First-principles data

At the PET-OMAD-S (machine-learned potential) level, t-zirconia shows a conventional cell volume (Z = 2) of 66.50 Å³.
At the PET-MAD-S 1.6 (machine-learned potential) level, trigonal ordered In₀.₅Al₀.₅P₀.₂₅Sb₀.₇₅ (space group P3m1) shows a conventional cell volume (8 atoms) of 237.9 Å³ and a volume per atom of 29.74 Å³.